{"compound": "Ag5Au2In", "space_group": "Pbam", "method": "r²SCAN", "E above hull [meV atom⁻¹]": 12, "atomization energy per atom [eV atom⁻¹]": 3.04, "Fermi-level density of states [per eV per atom]": 0.25, "γ_bare [mJ/(mol K²)]": 4.64, "calculated density [g/cc]": 12.2, "energy of formation including the spin-orbit interaction [eV atom⁻¹]": -0.091}
{"compound": "PtCu2Sn4", "space_group": "R-3m", "method": "r²SCAN", "E above hull [meV atom⁻¹]": 48, "atomization energy per atom [eV atom⁻¹]": 3.93, "Fermi-level density of states [per eV per atom]": 0.35, "γ_bare [mJ/(mol K²)]": 5.81, "calculated density [g/cc]": 9.24, "energy of formation including the spin-orbit interaction [eV atom⁻¹]": -0.129}
{"compound": "BaRuGa₃", "space_group": "Cm, #8", "method": "r²SCAN", "E above hull [meV atom⁻¹]": 67, "atomization energy per atom [eV atom⁻¹]": 3.83, "Fermi-level density of states [per eV per atom]": 0.13, "γ_bare [mJ/(mol K²)]": 1.50, "calculated density [g/cc]": 6.63}
{"compound": "ScPt₂Ga", "space_group": "Cmcm, #63", "method": "r²SCAN", "E above hull [meV atom⁻¹]": 13, "atomization energy per atom [eV atom⁻¹]": 5.66, "Fermi-level density of states [per eV per atom]": 0.47, "γ_bare [mJ/(mol K²)]": 4.44, "calculated density [g/cc]": 12.66, "energy of formation including the spin-orbit interaction [eV atom⁻¹]": -1.070}
{"compound": "Ca3Ag2Au2", "space_group": "Cmmm", "method": "r²SCAN", "E above hull [meV atom⁻¹]": 96, "atomization energy per atom [eV atom⁻¹]": 3.20, "Fermi-level density of states [per eV per atom]": 0.45, "γ_bare [mJ/(mol K²)]": 7.35, "calculated density [g/cc]": 7.09, "energy of formation including the spin-orbit interaction [eV atom⁻¹]": -0.514}
{"compound": "Eu₃Ni₆Si₂", "space_group": "Im3̄m, #229", "method": "r²SCAN", "E above hull [meV atom⁻¹]": 57, "atomization energy per atom [eV atom⁻¹]": 4.37, "Fermi-level density of states [per eV per atom]": 0.63, "γ_bare [mJ/(mol K²)]": 16.2, "calculated density [g/cc]": 8.30}
{"compound": "CaCo₄Zn₈", "space_group": "I4/mmm, #139", "method": "r²SCAN", "E above hull [meV atom⁻¹]": 29, "atomization energy per atom [eV atom⁻¹]": 2.65, "Fermi-level density of states [per eV per atom]": 0.30, "γ_bare [mJ/(mol K²)]": 9.1, "calculated density [g/cc]": 7.23}
{"compound": "AgTeF₆", "space_group": "Fm3̄m, #225", "method": "r²SCAN", "E above hull [meV atom⁻¹]": 94, "atomization energy per atom [eV atom⁻¹]": 3.17, "Fermi-level density of states [per eV per atom]": 0.18, "γ_bare [mJ/(mol K²)]": 3.36, "calculated density [g/cc]": 3.65, "energy of formation including the spin-orbit interaction [eV atom⁻¹]": -1.855}
{"compound": "Y3Mg3Ag2", "space_group": "P-62m", "method": "r²SCAN", "E above hull [meV atom⁻¹]": 64, "atomization energy per atom [eV atom⁻¹]": 3.08, "Fermi-level density of states [per eV per atom]": 0.91, "γ_bare [mJ/(mol K²)]": 17.28, "calculated density [g/cc]": 4.52}
{"compound": "Li₄AlIrO₆", "space_group": "C2, #5", "method": "r²SCAN", "E above hull [meV atom⁻¹]": 18, "atomization energy per atom [eV atom⁻¹]": 4.92, "Fermi-level density of states [per eV per atom]": 0.11, "γ_bare [mJ/(mol K²)]": 3.1, "calculated density [g/cc]": 5.51, "energy of formation including the spin-orbit interaction [eV atom⁻¹]": -2.088}
{"compound": "NiIr₅Ga₄", "space_group": "P4/mmm, #123", "method": "r²SCAN", "E above hull [meV atom⁻¹]": 30, "atomization energy per atom [eV atom⁻¹]": 5.50, "Fermi-level density of states [per eV per atom]": 0.33, "γ_bare [mJ/(mol K²)]": 7.7, "calculated density [g/cc]": 15.87, "energy of formation including the spin-orbit interaction [eV atom⁻¹]": -0.314}
{"compound": "Ti₄O₅", "space_group": "I4/m, #87", "method": "r²SCAN", "E above hull [meV atom⁻¹]": 56, "atomization energy per atom [eV atom⁻¹]": 6.61, "Fermi-level density of states [per eV per atom]": 0.39, "γ_bare [mJ/(mol K²)]": 8.28, "calculated density [g/cc]": 5.00}